Calculations on a neutral V(Ga) center in Ga3N5Sr3 (space group P-1) (at the Ga-rich extreme) with r2SCAN yield a formation energy of 4.13 eV. Calculations on a neutral V(Sr) center in Ir3O12Sr5 (space group P-62m) (3f site (0.28, 0, 0), under Sr-rich conditions) with r2SCAN yield a formation energy of 5.66 eV. Calculations on a neutral Ir(Cr) center in B5Cr2Ir3 (space group Imm2) (relative to the pure elements, supercell of 50 atoms) with SevenNet-0 (machine-learned potential) yield a formation energy of 0.97 eV. With r2SCAN, we obtain for a neutral V(H) center (site 1 of 5) in Engel's salt (KMgH9C2O10) (relative to the pure elements, supercell of 46 atoms) a formation energy of 2.65 eV.